Computed values

| Compound | Space group | Theory | Unit cell volume [Å³] | Number of atoms in the cell |
|---|---|---|---|---|
| As1 Ni3 Si5 | P3m1, No. 156 | LDA | 119.7 | 9 |